Computed values

## Ni₃SiP [Pmc2₁]
r2SCAN meta-GGA results
energy above the ground-state hull: 90 meV atom⁻¹
cohesive energy (E_coh): 4.83 eV per atom
D(EF): 0.39 per eV per atom
bare Sommerfeld coefficient: 4.55 mJ/(mol K²)
D_calc: 6.23 g/cm^3

## Chevrel-phase Mo₃Te₄
r2SCAN meta-GGA results
energy above the ground-state hull: 0.0 meV atom⁻¹
cohesive energy (E_coh): 4.01 eV per atom
D(EF): 0.31 per eV per atom
bare Sommerfeld coefficient: 5.18 mJ/(mol K²)
D_calc: 7.17 g/cm^3
formation energy with SOC: -0.302 eV per atom

## Bi₂NiCoO₆ [P2₁/c]
r2SCAN+U results
energy above the ground-state hull: 61 meV atom⁻¹
D(EF): 0.37 per eV per atom
bare Sommerfeld coefficient: 8.6 mJ/(mol K²)
D_calc: 9.30 g/cm^3
formation energy with SOC: -1.106 eV per atom

## Ca₂Pd₄SnSb₃ [P4̄m2]
r2SCAN meta-GGA results
energy above the ground-state hull: 44 meV atom⁻¹
cohesive energy (E_coh): 3.90 eV per atom
D(EF): 0.50 per eV per atom
bare Sommerfeld coefficient: 11.7 mJ/(mol K²)
D_calc: 7.34 g/cm^3
formation energy with SOC: -0.747 eV per atom

## Ag₅In₂ [Cccm]
r2SCAN meta-GGA results
energy above the ground-state hull: 22 meV atom⁻¹
cohesive energy (E_coh): 2.77 eV per atom
D(EF): 0.31 per eV per atom
bare Sommerfeld coefficient: 5.04 mJ/(mol K²)
D_calc: 9.52 g/cm^3

## Ba3Ca2As4 [C2/m]
r2SCAN+rVV10 results
energy above the ground-state hull: 51 meV atom⁻¹
cohesive energy (E_coh): 3.92 eV per atom
D(EF): 0.03 per eV per atom
bare Sommerfeld coefficient: 0.63 mJ/(mol K²)
D_calc: 4.53 g/cm^3

## ordered Ba₀.₃Sr₀.₇ [Amm2]
r2SCAN meta-GGA results
energy above the ground-state hull: 0.0 meV atom⁻¹
cohesive energy (E_coh): 1.91 eV per atom
D(EF): 0.52 per eV per atom
bare Sommerfeld coefficient: 1.22 mJ/(mol K²)
D_calc: 2.87 g/cm^3

## YMgPd₄Al₂ [R3̄m]
r2SCAN meta-GGA results
energy above the ground-state hull: 56 meV atom⁻¹
cohesive energy (E_coh): 4.52 eV per atom
D(EF): 0.41 per eV per atom
bare Sommerfeld coefficient: 7.84 mJ/(mol K²)
D_calc: 7.32 g/cm^3